compound, space group, system, theory, remark, result
rhombohedral BaC2O2N2, "R-3c, rhombohedral", n-type carriers, r2SCAN + spin-orbit coupling, -, Seebeck coefficient at 900 K and a carrier concentration of 1e+18 cm⁻³ -783 μV/K; Seebeck coefficient at 900 K and a carrier concentration of 1e+19 cm⁻³ -584 μV/K; Seebeck coefficient at 900 K and a carrier concentration of 1e+20 cm⁻³ -386 μV/K; Seebeck coefficient at 900 K and a carrier concentration of 1e+21 cm⁻³ -192 μV/K
orthorhombic ZrInCuSe2S, "Cmcm, orthorhombic", n-type carriers, r2SCAN + spin-orbit coupling, "The undoped crystal's own electrons and holes change the coefficient by 10 μV/K or more up to 10¹⁹ per cm³ at 600 K and up to 10¹⁹ at 900 K, and the second set's often at heavier doping and lower temperature too. Those values hang on the gap, and on giving electrons and holes the same relaxation time. r2SCAN usually makes a gap too narrow. HSE06 gives these bands a gap of 0.79 eV", Seebeck coefficient at 900 K and a carrier concentration of 1e+19 cm⁻³ -206 μV/K; Seebeck coefficient at 900 K and a carrier concentration of 1e+20 cm⁻³ -290 μV/K; Seebeck coefficient at 900 K and a carrier concentration of 1e+21 cm⁻³ -107 μV/K
monoclinic InMg2CuSe4, "Cm, monoclinic", p-type carriers, r2SCAN + spin-orbit coupling, "The undoped crystal's own electrons and holes change the coefficient by 10 μV/K or more up to 10¹⁸ per cm³ at 300 K, up to 10¹⁹ at 600 K and up to 10²⁰ at 900 K, and the second set's often at heavier doping and lower temperature too. Those values, of which some even have their sign reversed, hang on the gap, and on giving electrons and holes the same relaxation time. r2SCAN usually makes a gap too narrow. HSE06 gives these bands a gap of 1.02 eV", Seebeck coefficient at 900 K and a carrier concentration of 1e+18 cm⁻³ -116 μV/K; Seebeck coefficient at 900 K and a carrier concentration of 1e+19 cm⁻³ -57 μV/K; Seebeck coefficient at 900 K and a carrier concentration of 1e+20 cm⁻³ 261 μV/K; Seebeck coefficient at 900 K and a carrier concentration of 1e+21 cm⁻³ 138 μV/K
rhombohedral SiAsSe3, "R-3, rhombohedral", p-type carriers, r2SCAN + spin-orbit coupling, -, Seebeck coefficient at 900 K and a carrier concentration of 1e+18 cm⁻³ 626 μV/K; Seebeck coefficient at 900 K and a carrier concentration of 1e+19 cm⁻³ 430 μV/K; Seebeck coefficient at 900 K and a carrier concentration of 1e+20 cm⁻³ 236 μV/K; Seebeck coefficient at 900 K and a carrier concentration of 1e+21 cm⁻³ 76 μV/K
orthorhombic SnSr2Te3, "Immm, orthorhombic", p-type carriers, HSE06 + spin-orbit coupling, -, Seebeck coefficient at 900 K and a carrier concentration of 1e+18 cm⁻³ 702 μV/K; Seebeck coefficient at 900 K and a carrier concentration of 1e+19 cm⁻³ 504 μV/K; Seebeck coefficient at 900 K and a carrier concentration of 1e+20 cm⁻³ 304 μV/K; Seebeck coefficient at 900 K and a carrier concentration of 1e+21 cm⁻³ 99 μV/K
SrMgCr2O8, P-3m1, electrons, r2SCAN + spin-orbit coupling, "The electrons are so heavy that they may hop rather than move in bands, which the calculation assumes", Seebeck coefficient at 900 K and a carrier concentration of 1e+18 cm⁻³ -867 μV/K; Seebeck coefficient at 900 K and a carrier concentration of 1e+19 cm⁻³ -669 μV/K; Seebeck coefficient at 900 K and a carrier concentration of 1e+20 cm⁻³ -470 μV/K; Seebeck coefficient at 900 K and a carrier concentration of 1e+21 cm⁻³ -271 μV/K
BaY2PdO5, P4/mbm, electrons, r2SCAN + spin-orbit coupling, -, Seebeck coefficient at 900 K and a carrier concentration of 1e+18 cm⁻³ -821 μV/K; Seebeck coefficient at 900 K and a carrier concentration of 1e+19 cm⁻³ -623 μV/K; Seebeck coefficient at 900 K and a carrier concentration of 1e+20 cm⁻³ -424 μV/K; Seebeck coefficient at 900 K and a carrier concentration of 1e+21 cm⁻³ -222 μV/K
tetragonal BeZnS2, "I-42d, tetragonal", n-type carriers, HSE06 + spin-orbit coupling, -, Seebeck coefficient at 900 K and a carrier concentration of 1e+18 cm⁻³ -565 μV/K; Seebeck coefficient at 900 K and a carrier concentration of 1e+19 cm⁻³ -370 μV/K; Seebeck coefficient at 900 K and a carrier concentration of 1e+20 cm⁻³ -202 μV/K; Seebeck coefficient at 900 K and a carrier concentration of 1e+21 cm⁻³ -87 μV/K
Mg2Ge2As3P, C2, electrons, HSE06 + spin-orbit coupling, -, Seebeck coefficient at 900 K and a carrier concentration of 1e+18 cm⁻³ -688 μV/K; Seebeck coefficient at 900 K and a carrier concentration of 1e+19 cm⁻³ -492 μV/K; Seebeck coefficient at 900 K and a carrier concentration of 1e+20 cm⁻³ -307 μV/K; Seebeck coefficient at 900 K and a carrier concentration of 1e+21 cm⁻³ -145 μV/K
tetragonal CuNa5O2S, "P4/mmm, tetragonal", n-type carriers, r2SCAN + spin-orbit coupling, -, Seebeck coefficient at 900 K and a carrier concentration of 1e+18 cm⁻³ -631 μV/K; Seebeck coefficient at 900 K and a carrier concentration of 1e+19 cm⁻³ -434 μV/K; Seebeck coefficient at 900 K and a carrier concentration of 1e+20 cm⁻³ -251 μV/K; Seebeck coefficient at 900 K and a carrier concentration of 1e+21 cm⁻³ -126 μV/K
monoclinic CaH2P2O7, "C2/c, monoclinic", p-type carriers, r2SCAN + spin-orbit coupling, "The holes are so heavy that they may hop rather than move in bands, which the calculation assumes", Seebeck coefficient at 900 K and a carrier concentration of 1e+18 cm⁻³ 854 μV/K; Seebeck coefficient at 900 K and a carrier concentration of 1e+19 cm⁻³ 656 μV/K; Seebeck coefficient at 900 K and a carrier concentration of 1e+20 cm⁻³ 457 μV/K; Seebeck coefficient at 900 K and a carrier concentration of 1e+21 cm⁻³ 259 μV/K
TiS3, P21/m, holes, HSE06 + spin-orbit coupling, -, Seebeck coefficient at 900 K and a carrier concentration of 1e+18 cm⁻³ 610 μV/K; Seebeck coefficient at 900 K and a carrier concentration of 1e+19 cm⁻³ 455 μV/K; Seebeck coefficient at 900 K and a carrier concentration of 1e+20 cm⁻³ 262 μV/K; Seebeck coefficient at 900 K and a carrier concentration of 1e+21 cm⁻³ 117 μV/K
rhombohedral SnSe2, "R-3m, rhombohedral", p-type carriers, HSE06 + spin-orbit coupling, -, Seebeck coefficient at 900 K and a carrier concentration of 1e+18 cm⁻³ 82 μV/K; Seebeck coefficient at 900 K and a carrier concentration of 1e+19 cm⁻³ 597 μV/K; Seebeck coefficient at 900 K and a carrier concentration of 1e+20 cm⁻³ 428 μV/K; Seebeck coefficient at 900 K and a carrier concentration of 1e+21 cm⁻³ 231 μV/K
Cd5Te4S, R3m, electrons, r2SCAN + spin-orbit coupling, "The undoped crystal's own electrons and holes change the coefficient by 10 μV/K or more up to 10¹⁸ per cm³ at 900 K, and the second set's often at heavier doping and lower temperature too. Those values hang on the gap, and on giving electrons and holes the same relaxation time. r2SCAN usually makes a gap too narrow. HSE06 gives these bands a gap of 0.84 eV", Seebeck coefficient at 900 K and a carrier concentration of 1e+18 cm⁻³ -268 μV/K; Seebeck coefficient at 900 K and a carrier concentration of 1e+19 cm⁻³ -194 μV/K; Seebeck coefficient at 900 K and a carrier concentration of 1e+20 cm⁻³ -69 μV/K
rhombohedral AlNb3P6O24, "R3, rhombohedral", p-type carriers, r2SCAN + spin-orbit coupling, "The holes are so heavy that they may hop rather than move in bands, which the calculation assumes", Seebeck coefficient at 900 K and a carrier concentration of 1e+18 cm⁻³ 819 μV/K; Seebeck coefficient at 900 K and a carrier concentration of 1e+19 cm⁻³ 620 μV/K; Seebeck coefficient at 900 K and a carrier concentration of 1e+20 cm⁻³ 422 μV/K; Seebeck coefficient at 900 K and a carrier concentration of 1e+21 cm⁻³ 222 μV/K
monoclinic ZnMgSe2, "Cm, monoclinic", n-type carriers, HSE06 + spin-orbit coupling, -, Seebeck coefficient at 900 K and a carrier concentration of 1e+18 cm⁻³ -415 μV/K; Seebeck coefficient at 900 K and a carrier concentration of 1e+19 cm⁻³ -225 μV/K; Seebeck coefficient at 900 K and a carrier concentration of 1e+20 cm⁻³ -79 μV/K